Simulation summary

compound & space group & method & result \\
\hline
TiVO4 & Imm2, #44 & r2SCAN+D3(BJ)-ATM & total magnetic moment 1.00 μB per formula unit \\
CsCl-type CoTi & - & revPBE & magnetic moment per formula unit 0.87 μB \\
PdPtBi2 & P-3m1, #164 & r2SCAN meta-GGA & net moment 0.00 μB/formula unit \\
Cu4Al & P2_13, #198 & r2SCAN meta-GGA & net magnetic moment 0.00 μB per formula unit \\